## Ni₄Cu₃AgO₁₂ (No. 204)
r²SCAN+U results
μ_Ag: -0.30 μB
μ_Cu: 0.10 μB
μ_Ni: 1.10 μB
μ_O: -0.20 μB

## VSn₂I₆ (No. 12)
r²SCAN+U+rVV10 results
μ_V: 2.71 μB

## AlMnFe₂ (No. 123)
DFT-r2SCAN results
μ_Mn: 3.57 μB

## YNi4Cd (F-43m)
DFT-r2SCAN results
μ_Y: -0.05 μB
μ_Ni: 0.21 μB

## Nb₄AmKO₁₂ (No. 38)
DFT-r2SCAN results
μ_Am: 5.54 μB

## Mn₂Eu₂BaO₇ (No. 63)
r²SCAN+U results
μ_Eu: 6.19 μB
μ_Mn: 3.27 μB

## TaTl₆Cl₁₂ (No. 148)
r²SCAN+rVV10 results
μ_Tl: 0.03 μB

## Ga₂NiCo (No. 123)
DFT-r2SCAN results
μ_Co: 0.90 μB
μ_Ni: 0.11 μB

## AlNi₁₅Mn₄ (No. 123)
DFT-r2SCAN results
μ_Al: -0.05 μB

## NpKF₆ (No. 163)
r²SCAN+U results
μ_Np: 1.78 μB

## Rh₃Fr₂S₄ (No. 69)
r²SCAN+rVV10 results
μ_S: 0.12 μB

## Ga₂La₅ (No. 15)
DFT-r2SCAN results
μ_Ga: -0.05 μB